DFT results

Cs2CaICl3 (space group Immm) by WC -> cell volume V 553.2 Å³, number of atoms in the cell 14, volume per atom 39.51 Å³
TaRuAgO6 (space group P312) by r²SCAN -> cell volume V 110.2 Å³, number of atoms in the cell 9
Zn$_{6}$SSe$_{3}$Te$_{2}$ (space group P3m1, #156) by GGA-PBE -> volume of the unit cell 298.4 Å³, number of atoms in the cell 12
Pb$_{10}$Mg$_{2}$Te$_{3}$Se$_{6}$S$_{3}$ (space group I4/mmm, #139) by r²SCAN -> unit cell volume 1397 Å³, number of formula units Z 2
C15 LaRh$_{2}$ (space group Fd$\bar{3}$m, #227) by r²SCAN -> unit-cell volume (24 atoms) 447.9 Å³
YFeGeSi (space group Cmcm, #63) by r²SCAN -> volume of the unit cell (Z = 4) 280.2 Å³
lonsdaleite (C) (space group P63/mmc) by rSCAN -> volume of the conventional unit cell (4 atoms) 22.46 Å³
Cu3IrIn8 (space group Pm-3m) by GGA-PBEsol -> unit-cell volume (Z = 1) 247.7 Å³, volume per atom 20.64 Å³
Mg$_{2}$PdO$_{4}$ (space group Cmmm, #65) by WC -> volume of the conventional unit cell (14 atoms) 155.1 Å³, volume per atom 11.08 Å³
HfMnGe (space group P$\bar{6}$2m, #189) by r²SCAN -> conventional cell volume 149.1 Å³, number of atoms in the cell 9
PdPtAgGa (space group I4/mmm, #139) by GGA-PBEsol -> cell volume 239.4 Å³, number of formula units Z 4
Y$_{2}$SiSe (space group R$\bar{3}$m, #166) by GGA-PBEsol -> conventional cell volume (hexagonal axes, Z = 3) 284.9 Å³
brownmillerite-type Ca$_{2}$Fe$_{2}$O$_{5}$ by AM05 -> unit cell volume 436.3 Å³, number of atoms in the cell 36
LaPtSb (space group P63/mmc) by r2SCAN+rVV10 -> unit cell volume (6 atoms) 151.0 Å³
GeTi$_{3}$O$_{8}$ (space group P2/m, #10) by r²SCAN -> unit cell volume (12 atoms) 122.3 Å³
TlAuUTe$_{3}$ (space group P2$_{1}$/m, #11) by r2SCAN+rVV10 -> conventional cell volume (12 atoms) 389.6 Å³